Simulation summary

Compound & Space group & Method & Remark & Result \\
\hline
Hg3BeTe4 & P-43m & HSE06 with spin–orbit coupling & - & undoped conductivity over relaxation time (600 K) 0.0081 ×10¹⁸ per Ω m s; undoped conductivity over relaxation time (900 K) 0.11 ×10¹⁸ per Ω m s \\
LiSr$_{2}$NH$_{2}$ & Pnma, orthorhombic & r2SCAN with spin–orbit coupling & The holes are so heavy that they may hop rather than move in bands, which the calculation assumes & undoped conductivity over relaxation time (900 K) 0.00035 ×10¹⁸ per Ω m s \\
L12 ZrPt3 & Pm-3m & r2SCAN with spin–orbit coupling & The undoped crystal's own electrons and holes change the coefficient by 10 μV/K or more up to 10²⁰ per cm³ at 300 K, up to 10²⁰ at 600 K and up to 10²⁰ at 900 K, and the second set's often at heavier doping and lower temperature too. Those values, of which some even have their sign reversed, hang on the overlap, and on giving electrons and holes the same relaxation time. HSE06 gives these bands no gap & undoped conductivity over relaxation time (300 K) 94 ×10¹⁸ per Ω m s; undoped conductivity over relaxation time (600 K) 97 ×10¹⁸ per Ω m s; undoped conductivity over relaxation time (900 K) 98 ×10¹⁸ per Ω m s \\
BaSr$_{2}$As$_{2}$ & P$\bar{3}$m1, trigonal & r2SCAN with spin–orbit coupling & - & undoped conductivity over relaxation time (a, 900 K) 0.00046 ×10¹⁸ per Ω m s; undoped conductivity over relaxation time (c, 900 K) 0.00064 ×10¹⁸ per Ω m s \\
KMo$_{3}$Se$_{3}$ & P6$_{3}$/m, hexagonal & HSE06 with spin–orbit coupling & - & undoped conductivity over relaxation time (300 K) 62 ×10¹⁸ per Ω m s; undoped conductivity over relaxation time (600 K) 75 ×10¹⁸ per Ω m s; undoped conductivity over relaxation time (900 K) 77 ×10¹⁸ per Ω m s \\
AgIn$_{3}$Sb$_{2}$Te$_{2}$ & P$\bar{4}$m2, tetragonal & r2SCAN with spin–orbit coupling & The undoped crystal's own electrons and holes change the coefficient by 10 μV/K or more up to 10¹⁹ per cm³ at 300 K, up to 10¹⁹ at 600 K and up to 10²⁰ at 900 K, and the second set's often at heavier doping and lower temperature too. Those values, of which some even have their sign reversed, hang on the gap, and on giving electrons and holes the same relaxation time. r2SCAN usually makes a gap too narrow. HSE06 gives these bands a gap of 0.27 eV & undoped conductivity over relaxation time (300 K) 0.33 ×10¹⁸ per Ω m s; undoped conductivity over relaxation time (600 K) 0.99 ×10¹⁸ per Ω m s; undoped conductivity over relaxation time (900 K) 2.0 ×10¹⁸ per Ω m s \\
BaAg$_{2}$SnSe$_{4}$ & I222, orthorhombic & r2SCAN with spin–orbit coupling & The undoped crystal's own electrons and holes change the coefficient by 10 μV/K or more up to 10¹⁸ per cm³ at 600 K and up to 10¹⁹ at 900 K, and the second set's often at heavier doping and lower temperature too. Those values hang on the gap, and on giving electrons and holes the same relaxation time. r2SCAN usually makes a gap too narrow. HSE06 gives these bands a gap of 0.88 eV & undoped conductivity over relaxation time (a, 300 K) 0.00031 ×10¹⁸ per Ω m s; undoped conductivity over relaxation time (a, 600 K) 0.052 ×10¹⁸ per Ω m s; undoped conductivity over relaxation time (a, 900 K) 0.37 ×10¹⁸ per Ω m s; undoped conductivity over relaxation time (b, 300 K) 0.00026 ×10¹⁸ per Ω m s; undoped conductivity over relaxation time (b, 600 K) 0.044 ×10¹⁸ per Ω m s; undoped conductivity over relaxation time (b, 900 K) 0.32 ×10¹⁸ per Ω m s \\
AlSnSe & R-3m & HSE06 with spin–orbit coupling & - & undoped conductivity over relaxation time (300 K) 37 ×10¹⁸ per Ω m s; undoped conductivity over relaxation time (600 K) 48 ×10¹⁸ per Ω m s; undoped conductivity over relaxation time (900 K) 57 ×10¹⁸ per Ω m s \\
La3Ta2N5Se2 & I4/mmm & r2SCAN with spin–orbit coupling & The undoped crystal's own electrons and holes change the coefficient by 10 μV/K or more up to 10¹⁹ per cm³ at 600 K and up to 10²⁰ at 900 K, and the second set's often at heavier doping and lower temperature too. Those values, of which some even have their sign reversed, hang on the gap, and on giving electrons and holes the same relaxation time. r2SCAN usually makes a gap too narrow. HSE06 gives these bands a gap of 0.72 eV & undoped conductivity over relaxation time (a, 300 K) 0.0055 ×10¹⁸ per Ω m s; undoped conductivity over relaxation time (a, 600 K) 0.31 ×10¹⁸ per Ω m s; undoped conductivity over relaxation time (a, 900 K) 1.4 ×10¹⁸ per Ω m s; undoped conductivity over relaxation time (c, 300 K) 0.00018 ×10¹⁸ per Ω m s; undoped conductivity over relaxation time (c, 600 K) 0.013 ×10¹⁸ per Ω m s; undoped conductivity over relaxation time (c, 900 K) 0.068 ×10¹⁸ per Ω m s \\
Cd$_{4}$Te$_{2}$SeS & I$\bar{4}$2m, tetragonal & r2SCAN with spin–orbit coupling & The undoped crystal's own electrons and holes change the coefficient by 10 μV/K or more up to 10¹⁸ per cm³ at 900 K, and the second set's often at heavier doping and lower temperature too. Those values hang on the gap, and on giving electrons and holes the same relaxation time. r2SCAN usually makes a gap too narrow. HSE06 gives these bands a gap of 1.16 eV & undoped conductivity over relaxation time (a, 600 K) 0.0015 ×10¹⁸ per Ω m s; undoped conductivity over relaxation time (a, 900 K) 0.035 ×10¹⁸ per Ω m s; undoped conductivity over relaxation time (c, 600 K) 0.0014 ×10¹⁸ per Ω m s; undoped conductivity over relaxation time (c, 900 K) 0.035 ×10¹⁸ per Ω m s \\
Ag$_{2}$CuPO$_{4}$ & P1, triclinic & r2SCAN with spin–orbit coupling & The undoped crystal's own electrons and holes change the coefficient by 10 μV/K or more up to 10¹⁹ per cm³ at 600 K and up to 10²⁰ at 900 K, and the second set's often at heavier doping and lower temperature too. Those values, of which some even have their sign reversed, hang on the gap, and on giving electrons and holes the same relaxation time. r2SCAN usually makes a gap too narrow. HSE06 gives these bands a gap of 1.60 eV & undoped conductivity over relaxation time (600 K) 0.016 ×10¹⁸ per Ω m s; undoped conductivity over relaxation time (900 K) 0.24 ×10¹⁸ per Ω m s \\
Ti2Pt2InBi & I-42d & r2SCAN with spin–orbit coupling & The undoped crystal's own electrons and holes change the coefficient by 10 μV/K or more up to 10¹⁸ per cm³ at 600 K and up to 10¹⁹ at 900 K, and the second set's often at heavier doping and lower temperature too. Those values hang on the gap, and on giving electrons and holes the same relaxation time & undoped conductivity over relaxation time (600 K) 0.0065 ×10¹⁸ per Ω m s; undoped conductivity over relaxation time (900 K) 0.14 ×10¹⁸ per Ω m s \\
CaGe2 & P-3m1 & r2SCAN with spin–orbit coupling & The undoped crystal's own electrons and holes change the coefficient by 10 μV/K or more up to 10²⁰ per cm³ at 300 K, up to 10²⁰ at 600 K and up to 10²⁰ at 900 K, and the second set's often at heavier doping and lower temperature too. Those values, of which some even have their sign reversed, hang on the overlap, and on giving electrons and holes the same relaxation time. r2SCAN can close a real gap. HSE06 gives these bands no gap & undoped conductivity over relaxation time (a, 300 K) 46 ×10¹⁸ per Ω m s; undoped conductivity over relaxation time (a, 600 K) 46 ×10¹⁸ per Ω m s; undoped conductivity over relaxation time (a, 900 K) 48 ×10¹⁸ per Ω m s \\
Ruddlesden–Popper Nd$_{2}$Ti$_{2}$O$_{5}$S$_{2}$ & - & r2SCAN with spin–orbit coupling & The undoped crystal's own electrons and holes change the coefficient by 10 μV/K or more up to 10¹⁸ per cm³ at 900 K, and the second set's often at heavier doping and lower temperature too. Those values hang on the gap, and on giving electrons and holes the same relaxation time. r2SCAN usually makes a gap too narrow. In the DFT code and without spin-orbit coupling, HSE06 gives these bands a gap of 2.02 eV & undoped conductivity over relaxation time (600 K) 0.00016 ×10¹⁸ per Ω m s; undoped conductivity over relaxation time (900 K) 0.0095 ×10¹⁸ per Ω m s \\
Zr$_{6}$O$_{11}$ & Pmm2, orthorhombic & HSE06 with spin–orbit coupling & - & undoped conductivity over relaxation time (600 K) 9.6e-05 ×10¹⁸ per Ω m s; undoped conductivity over relaxation time (900 K) 0.0059 ×10¹⁸ per Ω m s \\
wurtzite-stannite Cu$_{2}$CdGeS$_{4}$ & - & HSE06 with spin–orbit coupling & - & undoped conductivity over relaxation time (a, 900 K) 0.00017 ×10¹⁸ per Ω m s; undoped conductivity over relaxation time (b, 900 K) 0.00015 ×10¹⁸ per Ω m s; undoped conductivity over relaxation time (c, 900 K) 0.00017 ×10¹⁸ per Ω m s \\
AuGa$_{5}$Te$_{8}$ & C2, monoclinic & HSE06 with spin–orbit coupling & - & undoped conductivity over relaxation time (best conducting, 300 K) 0.00018 ×10¹⁸ per Ω m s; undoped conductivity over relaxation time (best conducting, 600 K) 0.040 ×10¹⁸ per Ω m s; undoped conductivity over relaxation time (best conducting, 900 K) 0.34 ×10¹⁸ per Ω m s; undoped conductivity over relaxation time (second, 300 K) 0.00013 ×10¹⁸ per Ω m s; undoped conductivity over relaxation time (second, 600 K) 0.032 ×10¹⁸ per Ω m s; undoped conductivity over relaxation time (second, 900 K) 0.29 ×10¹⁸ per Ω m s \\
Ga4As3N & P-43m & r2SCAN with spin–orbit coupling & The undoped crystal's own electrons and holes change the coefficient by 10 μV/K or more up to 10²¹ per cm³ at 300 K, up to 10²¹ at 600 K and up to 10²¹ at 900 K, and the second set's often at heavier doping and lower temperature too. Those values hang on the overlap, and on giving electrons and holes the same relaxation time. r2SCAN can close a real gap. HSE06 gives these bands no gap & undoped conductivity over relaxation time (300 K) 17 ×10¹⁸ per Ω m s; undoped conductivity over relaxation time (600 K) 19 ×10¹⁸ per Ω m s; undoped conductivity over relaxation time (900 K) 23 ×10¹⁸ per Ω m s \\
Cu$_{2}$MgGeTe$_{4}$ & I$\bar{4}$2m, tetragonal & HSE06 with spin–orbit coupling & - & undoped conductivity over relaxation time (a, 600 K) 0.0051 ×10¹⁸ per Ω m s; undoped conductivity over relaxation time (a, 900 K) 0.094 ×10¹⁸ per Ω m s; undoped conductivity over relaxation time (c, 600 K) 0.0045 ×10¹⁸ per Ω m s; undoped conductivity over relaxation time (c, 900 K) 0.078 ×10¹⁸ per Ω m s \\
KPt$_{2}$S$_{3}$ & R$\bar{3}$m, rhombohedral & r2SCAN with spin–orbit coupling & The undoped crystal's own electrons and holes change the coefficient by 10 μV/K or more up to 10¹⁸ per cm³ at 900 K, and the second set's often at heavier doping and lower temperature too. Those values hang on the gap, and on giving electrons and holes the same relaxation time. r2SCAN usually makes a gap too narrow. HSE06 gives these bands a gap of 2.03 eV & undoped conductivity over relaxation time (900 K) 0.0060 ×10¹⁸ per Ω m s \\
Tb$_{2}$SnS$_{5}$ & Pbam, orthorhombic & HSE06 & - & undoped conductivity over relaxation time (600 K) 0.00073 ×10¹⁸ per Ω m s; undoped conductivity over relaxation time (900 K) 0.028 ×10¹⁸ per Ω m s \\
ordered Ba$_{0.5}$Ca$_{0.5}$As & P$\bar{6}$m2, hexagonal & HSE06 with spin–orbit coupling & - & undoped conductivity over relaxation time (a, 300 K) 0.00014 ×10¹⁸ per Ω m s; undoped conductivity over relaxation time (a, 600 K) 0.026 ×10¹⁸ per Ω m s; undoped conductivity over relaxation time (a, 900 K) 0.19 ×10¹⁸ per Ω m s; undoped conductivity over relaxation time (c, 300 K) 0.00062 ×10¹⁸ per Ω m s; undoped conductivity over relaxation time (c, 600 K) 0.12 ×10¹⁸ per Ω m s; undoped conductivity over relaxation time (c, 900 K) 0.96 ×10¹⁸ per Ω m s \\
ordered GeSe$_{0.875}$S$_{0.125}$ & P$\bar{1}$, triclinic & r2SCAN with spin–orbit coupling & The undoped crystal's own electrons and holes change the coefficient by 10 μV/K or more up to 10¹⁸ per cm³ at 900 K, and the second set's often at heavier doping and lower temperature too. Those values hang on the gap, and on giving electrons and holes the same relaxation time. r2SCAN usually makes a gap too narrow. HSE06 gives these bands a gap of 1.39 eV & undoped conductivity over relaxation time (600 K) 0.00028 ×10¹⁸ per Ω m s; undoped conductivity over relaxation time (900 K) 0.017 ×10¹⁸ per Ω m s \\
InSbSe$_{4}$ & P2/m, monoclinic & HSE06 with spin–orbit coupling & - & undoped conductivity over relaxation time (best conducting, 300 K) 0.35 ×10¹⁸ per Ω m s; undoped conductivity over relaxation time (best conducting, 600 K) 2.5 ×10¹⁸ per Ω m s; undoped conductivity over relaxation time (best conducting, 900 K) 5.6 ×10¹⁸ per Ω m s; undoped conductivity over relaxation time (second, 300 K) 0.25 ×10¹⁸ per Ω m s; undoped conductivity over relaxation time (second, 600 K) 2.0 ×10¹⁸ per Ω m s; undoped conductivity over relaxation time (second, 900 K) 5.6 ×10¹⁸ per Ω m s \\
Ag$_{2}$CuAsO$_{4}$ & P1, triclinic & r2SCAN with spin–orbit coupling & The undoped crystal's own electrons and holes change the coefficient by 10 μV/K or more up to 10¹⁸ per cm³ at 300 K, up to 10²⁰ at 600 K and up to 10²¹ at 900 K, and the second set's often at heavier doping and lower temperature too. Those values, of which some even have their sign reversed, hang on the gap, and on giving electrons and holes the same relaxation time. r2SCAN usually makes a gap too narrow. HSE06 gives these bands a gap of 1.07 eV & undoped conductivity over relaxation time (300 K) 0.010 ×10¹⁸ per Ω m s; undoped conductivity over relaxation time (600 K) 0.56 ×10¹⁸ per Ω m s; undoped conductivity over relaxation time (900 K) 2.6 ×10¹⁸ per Ω m s \\
tetragonal TlInTe2 & I4/mcm & r2SCAN with spin–orbit coupling & The undoped crystal's own electrons and holes change the coefficient by 10 μV/K or more up to 10¹⁸ per cm³ at 600 K and up to 10¹⁹ at 900 K, and the second set's often at heavier doping and lower temperature too. Those values hang on the gap, and on giving electrons and holes the same relaxation time. r2SCAN usually makes a gap too narrow. HSE06 gives these bands a gap of 0.84 eV & undoped conductivity over relaxation time (300 K) 7.5e-06 ×10¹⁸ per Ω m s; undoped conductivity over relaxation time (600 K) 0.011 ×10¹⁸ per Ω m s; undoped conductivity over relaxation time (900 K) 0.16 ×10¹⁸ per Ω m s \\
Hg$_{2}$Cd$_{2}$ZnSe$_{5}$ & I$\bar{4}$m2, tetragonal & r2SCAN with spin–orbit coupling & The undoped crystal's own electrons and holes change the coefficient by 10 μV/K or more up to 10¹⁹ per cm³ at 600 K and up to 10²⁰ at 900 K, and the second set's often at heavier doping and lower temperature too. Those values, of which some even have their sign reversed, hang on the gap, and on giving electrons and holes the same relaxation time. r2SCAN usually makes a gap too narrow. HSE06 gives these bands a gap of 0.68 eV & undoped conductivity over relaxation time (a, 300 K) 0.011 ×10¹⁸ per Ω m s; undoped conductivity over relaxation time (a, 600 K) 0.30 ×10¹⁸ per Ω m s; undoped conductivity over relaxation time (a, 900 K) 1.1 ×10¹⁸ per Ω m s; undoped conductivity over relaxation time (c, 300 K) 0.0082 ×10¹⁸ per Ω m s; undoped conductivity over relaxation time (c, 600 K) 0.23 ×10¹⁸ per Ω m s; undoped conductivity over relaxation time (c, 900 K) 0.82 ×10¹⁸ per Ω m s \\
ordered Cd$_{0.25}$Zn$_{0.75}$Se & Amm2, orthorhombic & r2SCAN with spin–orbit coupling & - & undoped conductivity over relaxation time (a, 900 K) 0.00076 ×10¹⁸ per Ω m s; undoped conductivity over relaxation time (b, 900 K) 0.00070 ×10¹⁸ per Ω m s; undoped conductivity over relaxation time (c, 900 K) 0.00071 ×10¹⁸ per Ω m s \\
AgBiZrS$_{4}$ & Imma, orthorhombic & r2SCAN with spin–orbit coupling & The undoped crystal's own electrons and holes change the coefficient by 10 μV/K or more up to 10¹⁸ per cm³ at 900 K, and the second set's often at heavier doping and lower temperature too. Those values hang on the gap, and on giving electrons and holes the same relaxation time. r2SCAN usually makes a gap too narrow. HSE06 gives these bands a gap of 1.32 eV & undoped conductivity over relaxation time (600 K) 0.00092 ×10¹⁸ per Ω m s; undoped conductivity over relaxation time (900 K) 0.032 ×10¹⁸ per Ω m s \\
SbAsSe$_{3}$ & P2$_{1}$/m, monoclinic & r2SCAN with spin–orbit coupling & The undoped crystal's own electrons and holes change the coefficient by 10 μV/K or more up to 10¹⁹ per cm³ at 600 K and up to 10²⁰ at 900 K, and the second set's often at heavier doping and lower temperature too. Those values, of which some even have their sign reversed, hang on the gap, and on giving electrons and holes the same relaxation time. r2SCAN usually makes a gap too narrow. HSE06 gives these bands a gap of 0.54 eV & undoped conductivity over relaxation time (best conducting, 300 K) 0.0079 ×10¹⁸ per Ω m s; undoped conductivity over relaxation time (best conducting, 600 K) 0.52 ×10¹⁸ per Ω m s; undoped conductivity over relaxation time (best conducting, 900 K) 2.7 ×10¹⁸ per Ω m s; undoped conductivity over relaxation time (second, 300 K) 0.0037 ×10¹⁸ per Ω m s; undoped conductivity over relaxation time (second, 600 K) 0.24 ×10¹⁸ per Ω m s; undoped conductivity over relaxation time (second, 900 K) 1.3 ×10¹⁸ per Ω m s \\
Rb3Au7 & Cmmm & HSE06 with spin–orbit coupling & - & undoped conductivity over relaxation time (c, 300 K) 370 ×10¹⁸ per Ω m s; undoped conductivity over relaxation time (c, 600 K) 370 ×10¹⁸ per Ω m s; undoped conductivity over relaxation time (c, 900 K) 360 ×10¹⁸ per Ω m s \\
Ba2InSbSe5 & Cmc21 & HSE06 with spin–orbit coupling & - & undoped conductivity over relaxation time (a, 900 K) 0.0018 ×10¹⁸ per Ω m s; undoped conductivity over relaxation time (b, 900 K) 0.00014 ×10¹⁸ per Ω m s; undoped conductivity over relaxation time (c, 900 K) 0.00062 ×10¹⁸ per Ω m s \\